Cd2PdSr (space group Cmcm)
functional: r²SCAN
root mean square Fermi speed: 0.58 ×10⁶ m/s
coupling weighted logarithmic mean phonon energy: 8.7 meV
coupling weighted root mean square phonon energy: 10 meV
lambda times mean square phonon energy: 47 meV²
phonon energy below which half of lambda lies: 9.4 meV
highest phonon energy: 18 meV

C13H20Cl2N2Ru (space group Cc)
functional: r2SCAN+rVV10
electrons per atom (filled shells, C 2p): 2.9
band centre from the valence band top (filled shells, C 2p): -5.25 eV
electrons per atom (filled shells, Cl 3p): 5.5
band centre from the valence band top (filled shells, Cl 3p): -2.25 eV

In5Li2 (110) (space group P4/mbm)
functional: r²SCAN
work function: 3.89 eV

Co3Hf2Si4 (space group Pbcn)
functional: r²SCAN
resistivity times mean free path along worst axis: 31.8 ×10⁻¹⁶ Ω m²

melt-quenched amorphous In31.7Sn6.9O61.4
functional: r2SCAN+rVV10
remark: a learned potential made the glass
density: 6.841 g/cm³
Young's modulus: 109.643 GPa
mean coordination of the cations: 5.645
mean bond length: 2.140 Å
formation energy: -1.784 eV/atom

wurtzite BeO, H at an interstitial site
functional: HSE06
transition level above valence band (+1/-1): 5.28 eV
transition level below conduction band (+1/-1): 4.29 eV

AuCuGa2S4 (space group I-4)
functional: r2SCAN + spin-orbit coupling
remark: The undoped crystal's own electrons and holes change the coefficient by 10 μV/K or more up to 10¹⁹ per cm³ at 900 K, and the second set's often at heavier doping and lower temperature too. Those values hang on the gap, and on giving electrons and holes the same relaxation time. r2SCAN usually makes a gap too narrow. HSE06 gives these bands a gap of 1.59 eV
undoped carriers of each sign (600 K): 1.4e+16 per cm³
undoped carriers of each sign (900 K): 4e+17 per cm³

Sr4Nb2O9 (space group C2/c)
functional: r²SCAN
nearest neighbours (Nb–O): 1.86 Å
nearest neighbours (Sr–O): 2.36 Å

FeGeNb (100) (space group Pnma), film 12.5 angstroms in thickness
functional: TM
remark: doubtful: it includes the strain energy of another functional's geometry
surface energy: 3.04 J/m²

SrMg2WN4 (space group Pmn21), at 600 K
functional: r²SCAN
lattice thermal conductivity within one 100 nm grain (a): 3.9 W/(m K)
lattice thermal conductivity within one 100 nm grain (b): 2.1 W/(m K)
lattice thermal conductivity within one 100 nm grain (c): 2.9 W/(m K)

pyrochlore Bi2Sn2O7 (space group Fd-3m)
functional: r²SCAN
gap slope with pressure: 5.9 meV/GPa
calculated gap slope with log volume: -1.03 eV
calculated least direct gap slope with log volume: -2.00 eV
hydrostatic bulk modulus: 176 GPa

Ca3GeO (space group Imma), +2.25% uniaxial strain along [010]
functional: HSE06
longest distance from Ca to its first shell of neighbours: 2.422 Å
mean transverse strain: -0.376 %

Zn/ZnO(0001) Schottky junction
functional: r²SCAN
interface energy: 0.69 J/m²

2D heterostructure MoxW1−xS2 (x = 0.5)/MoSTe
functional: r2SCAN+rVV10 with HSE06 band edges
electron barrier from the lower sheet into the upper: -0.691 eV

InMn2Na3Se6 (space group C2/m)
functional: r²SCAN
mean Bader basin volume (Na): 9.6 Å³
mean Bader basin volume (Mn): 11.6 Å³
mean Bader basin volume (In): 16.3 Å³
mean Bader basin volume (Se): 33.3 Å³

ordered Sc3AsTe0.5S1.5 (space group C2/m)
functional: r²SCAN
permittivity at 633 nm (ε1): 3.3
permittivity at 633 nm (ε2): 6.3

GaIrO4 (space group I41md)
functional: r²SCAN
log moment slope with log volume: 3.99
hydrostatic bulk modulus: 238 GPa

BaGaSn3 (space group I4mm), recoil-free γ-ray resonance absorption by tin-119
functional: r²SCAN
mean isomer shift against CaSnO3 or SnO2: 2.32 mm/s

thiospinel Cr2S4Zn
functional: r²SCAN
formation energy: -1.07 eV per atom

Cs2LiNbTe4 (space group Fddd)
functional: r2SCAN+rVV10
field gradient Vzz (Te): 1.17 ×10²¹ V/m²
field gradient's asymmetry (Te): 0.88

Ag15InN32P15Sc (space group I-4)
functional: r2SCANh
formation energy: -0.22 eV per atom

AgBaCeSe3 (space group Cmcm)
functional: r2SCAN+rVV10 shifted to the HSE06 gap
calculated onset above band gap: 0.48 eV
onset of direct absorption at 10 per μm: 4.32 eV
direct absorption at 589 nm: 0.00 per μm
efficiency of an ideal solar cell 0.5 μm thick by direct absorption: 3.6 %

beta-O2Pt, Al substitutional on Pt, 1 in every 8 substituted
functional: r²SCAN
lattice constant a: 4.561 Å
lattice constant b: 4.443 Å
lattice constant c: 3.114 Å
mean distance from the doped site to its 6 nearest neighbours: 1.911 Å
change in volume per atom: -1.857 %

BiHgSr (space group P63mc)
functional: PBEsol
formation energy: -0.57 eV per atom

AuLaO2 (space group P63/mmc)
functional: r²SCAN
electrons per atom (filled shells, La 5d): 1.1
band centre from the valence band top (filled shells, La 5d): -2.82 eV
electrons per atom (filled shells, La 4f): 0.2
band centre from the valence band top (filled shells, La 4f): -1.61 eV
electrons per atom (filled shells, Au 5d): 9.4
band centre from the valence band top (filled shells, Au 5d): -2.21 eV

C20H10F2N2O2 (space group P-1), S on F's site
functional: HSE06
transition level above valence band (0/-1): 2.13 eV
transition level below conduction band (0/-1): 1.62 eV

AsCa3P (space group P21/c), free holes
functional: r2SCAN + spin-orbit coupling
remark: The undoped crystal's own electrons and holes change the coefficient by 10 μV/K or more up to 10¹⁸ per cm³ at 900 K, and the second set's often at heavier doping and lower temperature too. Those values hang on the gap, and on giving electrons and holes the same relaxation time. r2SCAN usually makes a gap too narrow. HSE06 gives these bands a gap of 1.48 eV
highest power factor over relaxation time (300 K): 8.4 ×10¹⁰ W/(m K² s)
highest power factor over relaxation time (600 K): 24 ×10¹⁰ W/(m K² s)
highest power factor over relaxation time (900 K): 34 ×10¹⁰ W/(m K² s)

Cu2LaZn2 (space group I4/mmm), (110) biaxial strain, ε = +3%
functional: PBEsol
lowest optical phonon at the zone centre (negative if imaginary): 89.34 cm⁻¹

rhombohedral As(0001)/cubic PrB6(111)
functional: r2SCAN+rVV10
work of separation: 0.59 J/m²
shortest distance across: 2.21 Å
contact potential: 0.52 eV

Co2Ge2ScY (space group P-3m1)
functional: r²SCAN
magnetisation: 0.24 T
spin polarisation at Fermi level: -12 %

Ca3Ni2O7 (110) (space group Cmc21), terminated by O (out of CaO), with Ca (out of CaO) and O beneath, from the bulk band edges
functional: r²SCAN
surface electron affinity: 5.70 eV

AlAsGa2P2 (space group P3m1), under biaxial strain of +3.6% in the (0001) plane, other dimensions fixed
functional: HSE06
calculated smallest direct gap: 1.689 eV